DFT results

N$_{S}$ in LaCuTeS (P2$_{1}$/c) was studied in r²SCAN with HSE06 band edges, where its transition level above valence band (0/-1) equals 0.01 eV and its transition level below conduction band (0/-1) equals 1.05 eV.
Within DFT-HSE06, V$_{Cu}$ in Cu$_{2}$CdSnSe$_{3}$S (Cm) is found to have a transition level above valence band (0/-1) of 0.04 eV and a transition level below conduction band (0/-1) of 0.70 eV.
Ni$_{Ga}$ in hexagonal gallium sesquisulfide (Wyckoff position 6a (0.02, 0.36, 0.66)) was studied in r²SCAN with HSE06 band edges, where its transition level above valence band (+1/0) equals 0.14 eV, its transition level below conduction band (+1/0) equals 2.78 eV, its transition level above valence band (0/-1) equals 0.85 eV, its transition level below conduction band (0/-1) equals 2.07 eV, its transition level above valence band (-1/-2) equals 2.40 eV and its transition level below conduction band (-1/-2) equals 0.52 eV.
Sr$_{In}$ in SrIn$_{2}$Se$_{4}$ (Fddd) (32h position, fractional coordinates 0.09, 0.0, 0.95) was studied in r²SCAN+rVV10 with HSE06 band edges (remark: further charges may be stable), where its transition level above valence band (0/-1) equals 0.82 eV and its transition level below conduction band (0/-1) equals 1.73 eV.
Within DFT-HSE06, S$_{Bi}$ in KBiS$_{2}$ (potassium bismuth sulfide) (R-3m) is found to have a transition level above valence band (+1/-1) of 1.23 eV and a transition level below conduction band (+1/-1) of 0.91 eV.
Within DFT-HSE06, N$_{C}$ in Mg$_{2}$B$_{24}$C (P-4n2) is found to have a transition level above valence band (+1/0) of 3.33 eV and a transition level below conduction band (+1/0) of 0.06 eV.
Within r²SCAN with HSE06 band edges, N$_{i}$ in Ba$_{4}$TiN$_{4}$ (P-1) is found to have a transition level above valence band (+1/0) of 0.56 eV, a transition level below conduction band (+1/0) of 1.11 eV, a transition level above valence band (0/-1) of 0.96 eV and a transition level below conduction band (0/-1) of 0.71 eV.
Cr on Zr's site in ZrO2 (Pca21) was studied in DFT-HSE06, where its transition level above valence band (+2/+1) equals 0.41 eV, its transition level below conduction band (+2/+1) equals 5.10 eV, its transition level above valence band (+1/0) equals 1.12 eV, its transition level below conduction band (+1/0) equals 4.38 eV, its transition level above valence band (0/-1) equals 1.69 eV and its transition level below conduction band (0/-1) equals 3.82 eV.
V$_{W}$ in Ca$_{3}$WO$_{6}$ (tricalcium tungstate) (R-3) (Wyckoff position 3a (0, 0, 0)) was studied in DFT-HSE06 (remark: further charges may be stable), where its transition level above valence band (+3/+2) equals 0.55 eV, its transition level below conduction band (+3/+2) equals 4.32 eV, its transition level above valence band (+2/0) equals 1.90 eV, its transition level below conduction band (+2/0) equals 2.97 eV, its transition level above valence band (0/-2) equals 2.58 eV and its transition level below conduction band (0/-2) equals 2.29 eV.
Within DFT-HSE06, V$_{As}$ in Ta$_{4}$Co$_{5}$As$_{5}$ (I-4) (on the 2c site with fractional coordinates (0, 0.5, 0.25)) (remark: further charges may be stable) is found to have a transition level above valence band (+1/0) of 1.13 eV, a transition level below conduction band (+1/0) of 0.76 eV, a transition level above valence band (0/-1) of 1.34 eV and a transition level below conduction band (0/-1) of 0.54 eV.
Within DFT-r2SCAN, V$_{Si}$–H$_{i}$ in zircon (ZrSiO$_{4}$) (remark: the host may rearrange around v_Si–H_i(+1); the host may rearrange around v_Si–H_i(0)) is found to have a transition level above valence band (+1/0) of 1.13 eV.
C$_{N}$ in Sr$_{5}$Ti$_{2}$N$_{6}$ (C2/c) (frac. coords [0.21, 0.1, 0.43], Wyckoff symbol 8f) was studied in r²SCAN with HSE06 band edges, where its transition level above valence band (+1/0) equals 0.31 eV, its transition level below conduction band (+1/0) equals 2.28 eV, its transition level above valence band (0/-1) equals 1.26 eV and its transition level below conduction band (0/-1) equals 1.33 eV.
Within r²SCAN with HSE06 band edges, V$_{Cu}$ in Cu$_{2}$ZnSiSe$_{2}$S$_{2}$ (C2) is found to have a transition level above valence band (0/-1) of 0.11 eV and a transition level below conduction band (0/-1) of 1.95 eV.
Within DFT-HSE06, B$_{C}$ in Si$_{2}$(CN$_{2}$)N$_{2}$ (Aea2) (remark: further charges may be stable) is found to have a transition level above valence band (0/-1) of 1.65 eV and a transition level below conduction band (0/-1) of 4.15 eV.
Within DFT-HSE06, Li on Cd's site in stannite Cu2CdSnS4 (I-42m) is found to have a transition level above valence band (0/-1) of 0.06 eV and a transition level below conduction band (0/-1) of 1.12 eV.
Si on N's site in Ba2CaC6O6N6 (R-3) was studied in DFT-HSE06, where its transition level above valence band (0/-1) equals 3.45 eV and its transition level below conduction band (0/-1) equals 2.58 eV.
Within r²SCAN+rVV10 with HSE06 band edges, C$_{O}$ in BiO(IO$_{3}$) (bismuth oxide iodate) (Pca2$_{1}$) (Wyckoff position 4a (0.15, 0.7, 0.23)) (remark: further charges may be stable) is found to have a transition level above valence band (+2/-1) of 2.14 eV, a transition level below conduction band (+2/-1) of 1.40 eV, a transition level above valence band (-1/-2) of 2.17 eV and a transition level below conduction band (-1/-2) of 1.37 eV.
Mg$_{i}$ in MgS (magnesium sulphide) (R3m) was studied in r²SCAN with HSE06 band edges (remark: further charges may be stable), where its transition level above valence band (+2/+1) equals 3.68 eV, its transition level below conduction band (+2/+1) equals 0.85 eV, its transition level above valence band (+1/0) equals 4.08 eV and its transition level below conduction band (+1/0) equals 0.45 eV.
Within r²SCAN+rVV10 with HSE06 band edges, V$_{Cl}$ in Na$_{3}$DyCl$_{6}$ (P2$_{1}$/c) (Wyckoff position 4e at (0.25, 0.69, 0.42)) (remark: 4f levels left out) is found to have a transition level above valence band (+1/0) of 5.19 eV, a transition level below conduction band (+1/0) of 1.57 eV, a transition level above valence band (0/-1) of 5.80 eV and a transition level below conduction band (0/-1) of 0.96 eV.
V$_{S}$ in zinc-blende cadmium sulphide (F-43m) was studied in r²SCAN with HSE06 band edges, where its transition level above valence band (+2/0) equals 1.30 eV and its transition level below conduction band (+2/0) equals 0.81 eV.
S$_{Cd}$ in Mg$_{4}$CdS$_{5}$ (I-4m2) was studied in DFT-HSE06, where its transition level above valence band (-1/-2) equals 2.41 eV and its transition level below conduction band (-1/-2) equals 1.33 eV.
Within DD-RSH-CAM, V$_{O}$ in NaY(PO$_{4}$)F (C2/m) (Wyck. 4i, x/a = 0.24, y/b = 0, z/c = 0.99) is found to have a transition level above valence band (+2/0) of 5.22 eV, a transition level below conduction band (+2/0) of 4.75 eV, a transition level above valence band (0/-2) of 8.59 eV and a transition level below conduction band (0/-2) of 1.38 eV.
Within r²SCAN with HSE06 band edges, S on N's site in BaSi7N10 (Pc) (site 2a at 0.22 0.16 0.34) (remark: further charges may be stable) is found to have a transition level above valence band (+1/0) of 4.04 eV, a transition level below conduction band (+1/0) of 1.23 eV, a transition level above valence band (0/-1) of 4.26 eV and a transition level below conduction band (0/-1) of 1.01 eV.
Interstitial H in Sr4Se3S (P4/mmm) was studied in r²SCAN+rVV10 with HSE06 band edges, where its transition level above valence band (+1/-1) equals 1.83 eV and its transition level below conduction band (+1/-1) equals 1.27 eV.
Within DFT-HSE06, V$_{Nb}$ in KNb$_{3}$O$_{8}$ (potassium triniobate) (Cmcm) is found to have a transition level above valence band (+3/+1) of 0.47 eV, a transition level below conduction band (+3/+1) of 3.65 eV, a transition level above valence band (+1/0) of 0.93 eV, a transition level below conduction band (+1/0) of 3.19 eV, a transition level above valence band (0/-1) of 1.28 eV and a transition level below conduction band (0/-1) of 2.84 eV.
Within DFT-HSE06, Mg$_{Ga}$ in α-gallium trifluoride (remark: further charges may be stable) is found to have a transition level above valence band (0/-1) of 1.31 eV and a transition level below conduction band (0/-1) of 6.44 eV.
Within DD-RSH-CAM, V$_{Cu}$ in wurtzite-stannite copper zinc tin sulfide is found to have a transition level above valence band (0/-1) of 0.07 eV and a transition level below conduction band (0/-1) of 1.61 eV.
H$_{i}$ in BaCu$_{2}$GeSe$_{4}$ (P3$_{1}$21) was studied in DFT-HSE06, where its transition level above valence band (+1/-1) equals 0.74 eV and its transition level below conduction band (+1/-1) equals 0.93 eV.
Y$_{i}$ in scheelite-type yttrium orthovanadate was studied in DFT-HSE06, where its transition level above valence band (+3/+2) equals 1.15 eV and its transition level below conduction band (+3/+2) equals 3.25 eV.
Mg$_{Ti}$ in Mg$_{6}$TiO$_{8}$ (Fm-3m) was studied in r²SCAN with HSE06 band edges (remark: further charges may be stable), where its transition level above valence band (-1/-2) equals 2.35 eV and its transition level below conduction band (-1/-2) equals 3.12 eV.
Interstitial H in CsAs2Se3 (Pnma) was studied in DFT-HSE06, where its transition level above valence band (+1/-1) equals 1.05 eV and its transition level below conduction band (+1/-1) equals 1.03 eV.
V$_{N}$ in MgAl$_{2}$SiN$_{4}$ (I-42m) was studied in DFT-HSE06, where its transition level above valence band (+3/+2) equals 0.64 eV, its transition level below conduction band (+3/+2) equals 3.84 eV, its transition level above valence band (+2/+1) equals 0.92 eV, its transition level below conduction band (+2/+1) equals 3.56 eV, its transition level above valence band (+1/0) equals 3.93 eV and its transition level below conduction band (+1/0) equals 0.55 eV.